Computed values

Q: What does r²SCAN give for La5Pb3S in P63/mcm?
A: The energy above the convex hull is 0.0 meV/atom, the cohesive energy (E_coh) is 4.67 eV/atom, the density of states at the Fermi level is 0.49 per eV per atom, the Sommerfeld parameter γ from the bare DOS at EF is 10.35 mJ/(mol K²), the crystallographic density Dx is 7.73 g/cm3 and the ΔEf with SOC is -1.241 eV/atom.

Task: estimate the r²SCAN+rVV10 result for Ho5Sb3 in P63/mcm.
Answer: energy above the convex hull 0.0 meV/atom, density of states at the Fermi level 0.67 per eV per atom, Sommerfeld parameter γ from the bare DOS at EF 12.56 mJ/(mol K²), crystallographic density Dx 9.35 g/cm3, total magnetization excluding 4f moments 0.81 μB per formula unit and ΔEf with SOC -1.091 eV/atom

Task: estimate the r²SCAN result for SrZn2Ga6 in P4/mmm.
Answer: energy above the convex hull 125 meV/atom, cohesive energy (E_coh) 2.57 eV/atom, density of states at the Fermi level 0.30 per eV per atom, Sommerfeld parameter γ from the bare DOS at EF 6.48 mJ/(mol K²) and crystallographic density Dx 6.02 g/cm3

Q: What does r²SCAN give for Ce5AmN6 in C2/m?
A: The energy above the convex hull is 2 meV/atom, the cohesive energy (E_coh) is 5.87 eV/atom, the density of states at the Fermi level is 0.87 per eV per atom, the Sommerfeld parameter γ from the bare DOS at EF is 24.6 mJ/(mol K²), the crystallographic density Dx is 8.75 g/cm3 and the ΔEf with SOC is -1.650 eV/atom.

Q: What does r²SCAN give for VAuGa in P4/nmm?
A: The energy above the convex hull is 40 meV/atom, the cohesive energy (E_coh) is 3.84 eV/atom, the density of states at the Fermi level is 0.58 per eV per atom, the Sommerfeld parameter γ from the bare DOS at EF is 4.08 mJ/(mol K²), the crystallographic density Dx is 11.36 g/cm3 and the ΔEf with SOC is -0.204 eV/atom.

Q: What does r²SCAN give for Ti3PtN in Pm-3m?
A: The energy above the convex hull is 18 meV/atom, the cohesive energy (E_coh) is 6.24 eV/atom, the density of states at the Fermi level is 0.45 per eV per atom, the Sommerfeld parameter γ from the bare DOS at EF is 5.35 mJ/(mol K²), the crystallographic density Dx is 8.62 g/cm3 and the ΔEf with SOC is -1.340 eV/atom.

Task: estimate the r²SCAN result for Sc2Co2Sn in C2/c.
Answer: energy above the convex hull 94 meV/atom, cohesive energy (E_coh) 4.52 eV/atom, density of states at the Fermi level 0.45 per eV per atom, Sommerfeld parameter γ from the bare DOS at EF 5.35 mJ/(mol K²), crystallographic density Dx 6.27 g/cm3 and ΔEf with SOC -0.363 eV/atom

Q: What does r²SCAN give for Sc3TiFe8 in R3m?
A: The energy above the convex hull is 0.0 meV/atom, the cohesive energy (E_coh) is 4.70 eV/atom, the density of states at the Fermi level is 0.25 per eV per atom, the Sommerfeld parameter γ from the bare DOS at EF is 7.0 mJ/(mol K²) and the crystallographic density Dx is 6.11 g/cm3.

Q: What does r²SCAN give for Ba2AuGa4Al3 in P-4m2?
A: The energy above the convex hull is 62 meV/atom, the cohesive energy (E_coh) is 3.42 eV/atom, the density of states at the Fermi level is 0.34 per eV per atom, the Sommerfeld parameter γ from the bare DOS at EF is 8.0 mJ/(mol K²), the crystallographic density Dx is 6.09 g/cm3 and the ΔEf with SOC is -0.462 eV/atom.

Q: What does r²SCAN give for HfTi2Zn3 in P-3m1?
A: The energy above the convex hull is 37 meV/atom, the cohesive energy (E_coh) is 3.58 eV/atom, the density of states at the Fermi level is 0.24 per eV per atom, the Sommerfeld parameter γ from the bare DOS at EF is 3.36 mJ/(mol K²), the crystallographic density Dx is 8.10 g/cm3 and the ΔEf with SOC is -0.220 eV/atom.

Q: What does r²SCAN give for MgAg8Ga6 in R-3?
A: The energy above the convex hull is 94 meV/atom, the cohesive energy (E_coh) is 2.73 eV/atom, the density of states at the Fermi level is 0.31 per eV per atom, the Sommerfeld parameter γ from the bare DOS at EF is 11.1 mJ/(mol K²) and the crystallographic density Dx is 7.87 g/cm3.

Q: What does r²SCAN give for CuPd2Se2 in Ibam?
A: The energy above the convex hull is 120 meV/atom, the cohesive energy (E_coh) is 3.63 eV/atom, the density of states at the Fermi level is 0.81 per eV per atom, the Sommerfeld parameter γ from the bare DOS at EF is 9.50 mJ/(mol K²) and the crystallographic density Dx is 8.61 g/cm3.

Task: estimate the r²SCAN result for MoFe2GaN in P4/mmm.
Answer: energy above the convex hull 144 meV/atom, cohesive energy (E_coh) 4.69 eV/atom, density of states at the Fermi level 0.44 per eV per atom, Sommerfeld parameter γ from the bare DOS at EF 5.20 mJ/(mol K²) and crystallographic density Dx 8.16 g/cm3

Task: estimate the r²SCAN result for Sc6Se2S in P21/c.
Answer: energy above the convex hull 64 meV/atom, cohesive energy (E_coh) 4.82 eV/atom, density of states at the Fermi level 0.69 per eV per atom, Sommerfeld parameter γ from the bare DOS at EF 14.58 mJ/(mol K²) and crystallographic density Dx 4.06 g/cm3

Q: What does r²SCAN give for Ta3Mo2Pt in P4/mmm?
A: The energy above the convex hull is 45 meV/atom, the cohesive energy (E_coh) is 7.15 eV/atom, the density of states at the Fermi level is 0.58 per eV per atom, the Sommerfeld parameter γ from the bare DOS at EF is 8.22 mJ/(mol K²), the crystallographic density Dx is 15.42 g/cm3 and the ΔEf with SOC is -0.347 eV/atom.

Q: What does r²SCAN give for Zr3Ni2 in P4/mbm?
A: The energy above the convex hull is 57 meV/atom, the cohesive energy (E_coh) is 5.58 eV/atom, the density of states at the Fermi level is 0.96 per eV per atom, the Sommerfeld parameter γ from the bare DOS at EF is 11.30 mJ/(mol K²) and the crystallographic density Dx is 7.31 g/cm3.

Q: What does r²SCAN give for Hf5Ni2Pt in Ibam?
A: The energy above the convex hull is 45 meV/atom, the cohesive energy (E_coh) is 6.37 eV/atom, the density of states at the Fermi level is 0.96 per eV per atom, the Sommerfeld parameter γ from the bare DOS at EF is 18.08 mJ/(mol K²), the crystallographic density Dx is 13.76 g/cm3 and the ΔEf with SOC is -0.532 eV/atom.

Q: What does r²SCAN give for ScIrIn5 in P4/mmm?
A: The energy above the convex hull is 0.0 meV/atom, the cohesive energy (E_coh) is 3.70 eV/atom, the density of states at the Fermi level is 0.32 per eV per atom, the Sommerfeld parameter γ from the bare DOS at EF is 5.32 mJ/(mol K²), the crystallographic density Dx is 8.78 g/cm3 and the ΔEf with SOC is -0.391 eV/atom.

Task: estimate the r²SCAN result for La2Au4Ge3Bi in P-4m2.
Answer: energy above the convex hull 55 meV/atom, cohesive energy (E_coh) 4.13 eV/atom, density of states at the Fermi level 0.34 per eV per atom, Sommerfeld parameter γ from the bare DOS at EF 8.1 mJ/(mol K²), crystallographic density Dx 10.94 g/cm3 and ΔEf with SOC -0.590 eV/atom

Q: What does r²SCAN give for LaYbAl3O7 in P21?
A: The energy above the convex hull is 22 meV/atom, the cohesive energy (E_coh) is 6.46 eV/atom, the density of states at the Fermi level is 0.16 per eV per atom, the Sommerfeld parameter γ from the bare DOS at EF is 4.6 mJ/(mol K²), the crystallographic density Dx is 5.33 g/cm3 and the ΔEf with SOC is -3.401 eV/atom.

Task: estimate the r²SCAN result for CaCoNiB2 in I-4m2.
Answer: energy above the convex hull 48 meV/atom, cohesive energy (E_coh) 5.10 eV/atom, density of states at the Fermi level 0.33 per eV per atom, Sommerfeld parameter γ from the bare DOS at EF 3.85 mJ/(mol K²) and crystallographic density Dx 4.86 g/cm3

Task: estimate the r²SCAN+rVV10 result for Ba5AlI5 in C2/m.
Answer: energy above the convex hull 39 meV/atom, cohesive energy (E_coh) 3.48 eV/atom, density of states at the Fermi level 0.27 per eV per atom, Sommerfeld parameter γ from the bare DOS at EF 7.0 mJ/(mol K²), crystallographic density Dx 4.28 g/cm3 and ΔEf with SOC -1.456 eV/atom

Q: What does r²SCAN give for Nb9Co4Ge in I4/mcm?
A: The energy above the convex hull is 39 meV/atom, the cohesive energy (E_coh) is 5.91 eV/atom, the density of states at the Fermi level is 0.75 per eV per atom, the Sommerfeld parameter γ from the bare DOS at EF is 24.8 mJ/(mol K²) and the crystallographic density Dx is 8.72 g/cm3.

Task: estimate the r²SCAN result for Ca3ScHf2As6 in C2/m.
Answer: energy above the convex hull 15 meV/atom, cohesive energy (E_coh) 4.72 eV/atom, density of states at the Fermi level 0.20 per eV per atom, Sommerfeld parameter γ from the bare DOS at EF 5.8 mJ/(mol K²), crystallographic density Dx 5.86 g/cm3 and ΔEf with SOC -1.371 eV/atom